Calculated properties

CdMgS2 [P3m1, #156] | r²SCAN | constant-volume specific heat (Cv, 298 K): 0.449 J/g·K
AsBFH4NO4 [Cc, #9], holes | r2SCAN+SOC (remark: The holes are so heavy that they may hop rather than move in bands, which the calculation assumes) | 600 K Seebeck coefficient when doped to 1e+18 carriers per cubic centimeter: 868 μV/K | 600 K Seebeck coefficient when doped to 1e+19 carriers per cubic centimeter: 669 μV/K | 600 K Seebeck coefficient when doped to 1e+20 carriers per cubic centimeter: 471 μV/K | 600 K Seebeck coefficient when doped to 1e+21 carriers per cubic centimeter: 272 μV/K
Ga4S4TeSe [Imm2], on the lattice of Al4S4TeSe | r²SCAN | mean nearest-neighbour distance: 2.321 Å | ⟨dNN⟩ (Ga site, 4-fold coordination): 2.356 Å
Sc7In [Fm-3m] | PET-OMAD-S (machine-learned potential) | lowest zone-centre optic mode frequency (negative when imaginary): -30.97 cm^-1
Mg5(CO3)4(OH)2·4H2O [P21/c, #14] | r2SCAN+rVV10 | mean Bader charge on magnesium atoms: 1.78 e | mean Bader charge on hydrogen atoms: 0.62 e | mean Bader charge on carbon atoms: 2.40 e | mean Bader charge on oxygen atoms: -1.37 e
MgRhSc [Pnma, #62] | r²SCAN | ħω_p (intraband, unscreened): 3.90 eV | smallest principal value of unscreened ħω_p: 3.71 eV | energy of the lowest plasmon mode: 11.71 eV | −ε1/ε2 at 633 nm: 0.23 | solar energy absorption of an opaque layer: 39 % | visible transmittance T_vis at a film thickness of 10 nm: 25 %
PtS6SnTi [P3m1, #156], +5.4% shear deformation between [1-100] and [11-20] | PET-MAD-S 1.6+D3(BJ) (machine-learned potential) | E_strain: 9.510 meV/atom | tangential stress: 2.841 GPa
NaO6OsSr3 [R-3c, #167] | r2SCAN shifted to the HSE06 gap | refractive index extrapolated to infinite wavelength: 2.04 | high-frequency dielectric constant: 4.15 | real part of the complex refractive index at 589 nm: 2.14 | zero-frequency electronic birefringence Δn(0): 0.009 | birefringence at a wavelength of 589 nm: 0.023 | Abbe number Vd: 8.1